Compound & Symmetry & Case & Method & Remark & PL FWHM (300 K, hole capture, initial charge 0) [eV] \\
\hline
Al2As4Sr3 & C2/c, No. 15 & As vacancy (V_As), site 8f at 0.16 0.08 0.57 & r2SCAN+rVV10 with HSE06 band edges & further charges may be stable & 0.33 \\